crystal & space group & case & method & result \\
\hline
aluminum vanadate & C222$_1$, no. 20 & electrons & HSE06 + SOC & peak relaxation-time-normalized power factor at 300 K 18 ×10¹⁰ W/(m K² s); peak relaxation-time-normalized power factor at 600 K 27 ×10¹⁰ W/(m K² s); peak relaxation-time-normalized power factor at 900 K 28 ×10¹⁰ W/(m K² s) \\
silver bismuth tungstate & C2/m, no. 12 & electrons & r2SCAN + SOC & peak relaxation-time-normalized power factor at 300 K 6.7 ×10¹⁰ W/(m K² s); peak relaxation-time-normalized power factor at 600 K 15 ×10¹⁰ W/(m K² s); peak relaxation-time-normalized power factor at 900 K 18 ×10¹⁰ W/(m K² s) \\
PrAlH$_6$ & R-3m, no. 166 & electrons & HSE & (PF/τ)_max (300 K, abs(S) ≥ 100 μV/K) 13 ×10¹⁰ W/(m K² s) \\
Sr$_5$CaSe$_6$ & C2/m, no. 12 & holes & HSE06 + SOC & peak relaxation-time-normalized power factor at 300 K 6.2 ×10¹⁰ W/(m K² s); peak relaxation-time-normalized power factor at 600 K 16 ×10¹⁰ W/(m K² s); peak relaxation-time-normalized power factor at 900 K 30 ×10¹⁰ W/(m K² s) \\